DFT-r2SCAN predicts that rhombohedral SrHgO2 [R-3m, No. 166] has a hole effective mass in the ab plane of 2.8 mₑ and a hole effective mass along c of 0.91 mₑ.

DFT-r2SCAN gives orthorhombic Sc3Mn2IrGe3 [Amm2, No. 38] an elastic constant C11 of 189 GPa, an elastic constant C12 of 58.8 GPa, an elastic constant C13 of 82.5 GPa, an elastic constant C22 of 186 GPa, an elastic constant C23 of 65.0 GPa and an elastic constant C33 of 219 GPa.

DFT-r2SCAN gives tetragonal La2ScSn2 [P4/mbm, No. 127] an average Bader volume of La of 26.5 Å3, an average Bader volume of Sc of 22.6 Å3 and an average Bader volume of Sn of 38.6 Å3.

DFT-r2SCAN gives orthorhombic PdPt4S5 [Cccm, No. 66] a shear modulus μ of 33 GPa and a Young modulus of 91 GPa.

DFT-HSE06 gives tetragonal CaCu6Si2 [P4/mmm, No. 123] a volume of 14.5 A^3/atom.

DFT-r2SCAN gives orthorhombic Zr3SnN [Cmcm, No. 63] a magnetic moment of 0.00 μB per atom.

r²SCAN+rVV10 predicts that the Fm-3m Ar(110)/Pnma MoO3(100) interface has an ideal work of separation of 0.0927 J/m², a d_min (film–substrate) of 3.25 Å and an interface dipole of -0.121 eV.

r²SCAN+rVV10 gives monoclinic Cs2Tl2Te2Se [C2/m, No. 12] a Drude plasma frequency of 0.71 eV, an rms electron group velocity at EF of 3.34 ×10⁵ m/s, a ρλ of 370 ×10⁻¹⁶ Ω m², a ħω_p,min of 0.24 eV, a largest principal value of ωp of 1.08 eV and a resistivity–mean free path product along the best axis of 177 ×10⁻¹⁶ Ω m².

DFT-PBEsol predicts that a tetragonal Ti2NbPd(110) slab [P4/mmm, No. 123] (thickness t = 6.7 Å) has a density of states N(E) averaged over approximately EF ± 0.2 eV of 1.578 states/eV per atom.

the study of adsorption in HSE06+D4 (starting from r²SCAN's structures) predicts that an orthorhombic cadmium metaniobate(010) slab [Pbcn, No. 60] has an adsorption energy ΔE_O calculated with HSE06+D4 of 2.90 eV.

SevenNet-0 (machine-learned potential) gives BeCdSn2SbAs3 [Cm] (-3.6% biaxial strain in the (001) plane) a lowest Γ-point phonon frequency excluding acoustic modes (imaginary reported as negative) of 38.90 cm^-1.

DFT-r2SCAN predicts that Gd3AlO6 [Cmc21] has a cV(298 K) of 0.327 J/(g K).

r²SCAN shifted to the HSE06 gap gives Rb2IF5 [P-1] a n (λ = 589 nm, E at 39° to a) of 1.42, a n (λ = 589 nm, E at 51° to a) of 1.61 and a refractive index at 589 nm for light polarized at 35° to b of 1.62.

DFT-r2SCAN gives tetragonal NaLiBi2 [P4/mmm, No. 123] an average energy of a set of vacancies of 0.49 eV.

r²SCAN+rVV10 gives melt-quenched amorphous B0.46C0.15N0.1H0.29 (1.851 g/cm3) (remark: a learned potential made the glass; this method failed its lab check; its conductivities tend to be low) a κAF at 100 K of 0.344 W/(m·K), a κAF at 150 K of 0.550 W/(m·K), a κAF at 200 K of 0.733 W/(m·K), a κAF at 250 K of 0.886 W/(m·K), a κAF at 400 K of 1.19 W/(m·K) and a κAF at 500 K of 1.31 W/(m·K).

DFT-r2SCAN predicts that Cd at the In position in rhombohedral La4AuAg2In [R-3m, No. 166] (1 in every 4 substituted) has a density of states N(E) averaged over approximately EF ± 0.4 eV of 0.880 states/eV per atom.